| compound | symmetry | method | remark | total magnetic moment [μB per formula unit] |
|---|---|---|---|---|
| tetragonal Mg₃ZrNi₄ | P4/mmm, No. 123 | r2SCAN | - | 0.00 |
| Ti4NbCo3 | Pmmm | r2SCAN | - | 1.53 |
| BaSr6GdMg8O16 | Pm | r2SCAN | - | 0.00 |
| Ruddlesden-Popper Cs₂CdCl₄ | - | r2SCAN+rVV10 | - | 0.00 |
| ThPtAu | P-6m2 | PBE | - | 0.00 |
| cubic LuTaOs₂ | Fm-3m, No. 225 | r2SCAN | - | 0.00 |
| orthorhombic BeSiO₃ | Pbcm, No. 57 | r2SCAN0 | - | 0.00 |
| orthorhombic PtBr₂F | Immm, No. 71 | r2SCAN+rVV10 | - | 0.00 |
| Ra2FeO3I | P4/nmm | r2SCAN+U | - | 0.00 |
| Mn₂AlB₂ MAB phase | - | PBEsol | other calculations of this phase find no net moment | 0.67 |
| trigonal La₄O₅Te | P-3m1, No. 164 | r2SCAN | - | 0.00 |
| rhombohedral Zn₃Al₄Zr₃N₁₀ | R3m, No. 160 | r2SCAN | - | 0.00 |
| orthorhombic Cs₂CoS₂ | Ibam, No. 72 | PBEsol | other calculations of this phase find no net moment | 3.00 |
| U2O2Te | I4/mmm | HSE06 | - | 6.0 |
| tetragonal ZnWNF₅ | P4, No. 75 | r2SCANh | - | 0.00 |
| monoclinic Co₃Ni₅ | P2/m, No. 10 | r2SCAN | - | 9.20 |
| orthorhombic Na₂Mn(SO₄)F₂ | Cmcm, No. 63 | r2SCAN | the magnetic order is undecided | 0.00 |
| monoclinic Na₃VBr₆ | C2, No. 5 | HSE06 | - | 2.0 |
| orthorhombic AgCuS | Cmcm, No. 63 | HSE06 | - | 0.00 |
| monoclinic AlTa₂Se₆ | C2/m, No. 12 | r2SCAN+rVV10 | - | 0.00 |
| monoclinic ErRuO₄ | P2₁/c, No. 14 | r2SCAN | 4f moments left out | 0.00 |
| orthorhombic RbPbCl₃ | Pnma, No. 62 | r2SCAN+rVV10 | - | 0.00 |
| orthorhombic NaYPaS₄ | Imma, No. 74 | r2SCAN+rVV10 | - | 1.00 |
| orthorhombic Zn₄Si₂O₇(OH)₂·H₂O | Imm2, No. 44 | r2SCAN | - | 0.00 |
| monoclinic RuCo₂Pt₅Ni₂ | P2/m, No. 10 | PBEsol | another spin order may be lower | 6.72 |
| orthorhombic Co₂Pt₂Ni₃ | Cmmm, No. 65 | PBEsol | another spin order may be lower | 6.25 |
| ZnMn2O4 | I41/amd | r2SCAN+U | - | 0.00 |
| Y5ScAg4 | P4/mmm | r2SCAN | - | 0.00 |
| orthorhombic CrFe₂Pd₂ | Fmmm, No. 69 | rMS-RPBEl | doubtful; another spin order may be lower | 2.88 |
| α-Ca(BH4)2 | Fddd | r2SCAN | - | 0.00 |
| LaCuSi | P-6m2 | r2SCAN | - | 0.00 |
| trigonal WO₃N₂H₄ | P3₂21, No. 154 | r2SCAN+rVV10 | - | 0.00 |